## γ-Ti3O5 [C2/c], -1.2% uniaxial strain along [100]
PBEsol+DMFT results
Sommerfeld parameter γ: 17.560 mJ/(mol K²)

## Pd2La2PAsO2 [P4mm]
PBEsol+DMFT results
Sommerfeld parameter γ: 5.800 mJ/(mol K²)

## GaNiZr4 [P4/mcc], at 6 gigapascals
PBEsol+DMFT results
Sommerfeld parameter γ: 16.032 mJ/(mol K²)

## Sn3Co12Cr [P4/mmm]
PBEsol+DMFT results
Sommerfeld parameter γ: 147.12 mJ/(mol K²)

## W3Ti2 [R-3m]
PBEsol+DMFT results
Sommerfeld parameter γ: 14.565 mJ/(mol K²)

## Cu3CoSc4 [P4/mmm]
PBEsol+DMFT results
Sommerfeld parameter γ: 18.568 mJ/(mol K²)

## NiGeSb [R-3m], on the lattice of NiSnSb
PBEsol+DMFT results
Sommerfeld parameter γ: 5.067 mJ/(mol K²)

## PtRu [R-3m]
PBEsol+DMFT results
Sommerfeld parameter γ: 4.720 mJ/(mol K²)

## (001) Sn6InNi4 surface [I-42m], thickness t = 4.7 Å
PBEsol+DMFT results
Sommerfeld parameter γ: 18.66 mJ/(mol K²)

## FeO2 [P42nm], -0.8% uniaxial strain along [100]
PBEsol+DMFT results
Sommerfeld parameter γ: 56.40 mJ/(mol K²)

## Cu2Pt2Co [P-3m1], at the lattice parameters of CoNi2Cu2
PBEsol+DMFT results
Sommerfeld parameter γ: 25.850 mJ/(mol K²)

## VC [P63/mmc], started as wurtzite
PBEsol+DMFT results
Sommerfeld parameter γ: 4.004 mJ/(mol K²)
experiment: VC (Fm-3m): Sommerfeld coefficient = 3.14 mJ/(mol K²) (nearly stoichiometric, composition closest to 1:1)